Tl4CdNb2O8 (space group C2/m); HSE; theoretical band gap: 3.2 eV
rhombohedral Sr₅PtSe₄ (space group R3̄m, no. 166); r2SCANh; theoretical band gap: 2.4 eV
monoclinic Li₃Mg₂AuO₆ (space group C2/m, no. 12); HSE; theoretical band gap: 3.6 eV
rhombohedral La₆SeCl₈ (space group R3̄, no. 148); r2SCAN+rVV10; theoretical band gap: 0.0 eV
Ba4PbP (space group P4/mmm); HSE; theoretical band gap: 0.0 eV
cubic CsBPO₄F (space group P2₁3, no. 198); HSEsol; theoretical band gap: 8.1 eV
cubic Nb₆SnBi (space group Pm3̄, no. 200); r²SCAN; theoretical band gap: 0.0 eV
Fe3Sn2 (space group R-3m), +2% uniaxial strain along [0001]; r²SCAN; theoretical band gap: 0.0 eV